Compound; Space group; Functional; Result
SiC (110) (F4̄3m)/GaSb (110) (F4̄3m) interface; -; r²SCAN+rVV10; "work of separation 1.89 J/m²; shortest distance across 2.03 Å; interface dipole 0.741 eV"
orthorhombic Bi₂NiY₅; Pnma, #62; r²SCAN+rVV10; magnetic moment 0.15 μB/atom
tetragonal ordered Ge₀.₂Si₀.₈P; P4₂/m, #84; r2SCAN; magnetic moment 0.00 μB/atom
rhombohedral ordered In₁.₅Al₀.₅O₃(112̄3); R3̄, #148; r2SCAN; surface energy 1.37 J/m2
monoclinic Ag₂CO₃; C2/c, #15; r2SCAN; "electrons per atom (filled shells, Ag 4d) 9.9; band centre from the valence band top (filled shells, Ag 4d) -2.44 eV; electrons per atom (filled shells, C 2p) 1.4; band centre from the valence band top (filled shells, C 2p) -7.23 eV; electrons per atom (filled shells, O 2p) 4.8; band centre from the valence band top (filled shells, O 2p) -4.45 eV"
tetragonal Sn₃ZnPd₄Y₂; P4̄m2, #115; r2SCAN; bulk modulus 108 GPa
orthorhombic NbTaTi₄P₂; Amm2, #38; N12; volume 14.9 Å³/atom
PaCo5P2; Immm; r2SCAN; states at Fermi level with spin-orbit coupling 0.48 per eV per atom